First-principles data

Compound & Symmetry & Method & Remark & Result \\
\hline
rhombohedral Nb$_3$CsO$_6$ & #148 & r2SCAN+rVV10 & - & cell volume V (hexagonal axes, 60 atoms) 1015 Å³; volume per atom 16.92 Å³ \\
NiTiO3 & R3c & SevenNet-l3i5 (machine-learned potential) & - & cell volume V (hexagonal axes, Z = 6) 311.7 Å³ \\
tetragonal In$_2$Cu$_4$TiHf & #123 & PBEsol & - & cell volume V (8 atoms) 121.6 Å³ \\
Pb3ZnS3Te & Pm & LDA & - & cell volume V 238.2 Å³; number of atoms in the cell 8 \\
tetragonal Al$_4$Ni$_5$Ge & #123 & r²SCAN & - & cell volume V (10 atoms) 118.6 Å³; volume per atom 11.86 Å³ \\
tetragonal MgCaRb$_2$As$_2$ & #115 & PET-OMat-S+D3(BJ) (machine-learned potential) & - & cell volume V (6 atoms) 184.4 Å³ \\
LaYAl2O6 & R32 & r²SCAN & - & cell volume V (hexagonal axes, 30 atoms) 316.5 Å³; volume per atom 10.55 Å³ \\
CdMgSeTe & R3m & HSE06 & - & cell volume V (hexagonal axes) 370.5 Å³; number of atoms in the cell 12 \\
cubic CoMoTa$_2$ & #225 & PBE & - & cell volume V (Z = 4) 251.6 Å³; volume per atom 15.72 Å³ \\
monoclinic GaSeCl & #11 & SevenNet-0+D3(BJ) (machine-learned potential) & doubtful: it relaxed to a cell whose proportions differ from the given one's by over 8% & cell volume V 153.1 Å³; number of atoms in the cell 6 \\
monoclinic AlHTe & #14 & r2SCAN+rVV10 & - & cell volume V 252.0 Å³; number of formula units Z 4 \\
cubic Sn$_2$Ir & #225 & r²SCAN & - & cell volume V (12 atoms) 258.0 Å³; volume per atom 21.50 Å³ \\
monoclinic Te$_4$IBr & #12 & rev-vdW-DF2 & - & cell volume V 835.2 Å³; number of formula units Z 4; volume per atom 34.80 Å³ \\
monoclinic TiSi$_2$O$_6$ & #5 & MACE-MPA-0 (machine-learned potential) & - & cell volume V 274.0 Å³; number of atoms in the cell 18; volume per atom 15.22 Å³ \\
orthorhombic Al$_3$Ni$_2$La$_5$ & #63 & r²SCAN & - & cell volume V 1027 Å³; number of atoms in the cell 40 \\
trigonal Zn$_2$MgO$_3$ & #156 & MACE-MPA-0 (machine-learned potential) & - & cell volume V 74.12 Å³; number of formula units Z 1 \\
tetragonal AlNb$_2$Sc & #123 & HISS & - & cell volume V 73.40 Å³; number of formula units Z 1 \\
Pb3YTe4 & Cmmm & rMS-RPBEl & - & cell volume V 547.4 Å³; number of formula units Z 2 \\
tetragonal Al$_2$HfSi & #119 & OFR2 & - & cell volume V 127.3 Å³; number of formula units Z 2 \\
glaserite-type V$_2$ScK$_3$O$_8$ & - & PBEsol & - & cell volume V 211.3 Å³; number of formula units Z 1; volume per atom 15.09 Å³ \\
orthorhombic Mn$_2$LaB$_6$ & #71 & PBE & - & cell volume V (18 atoms) 170.6 Å³ \\
TiNbGe4 & F222 & PBE & - & cell volume V 390.7 Å³; number of formula units Z 4 \\
cubic LaK$_3$I$_6$ & #225 & r²SCAN & - & cell volume V 2154 Å³; number of formula units Z 4 \\
trigonal Zn$_2$Ag$_2$Ca$_3$P$_4$ & #164 & r²SCAN & - & cell volume V (11 atoms) 222.6 Å³ \\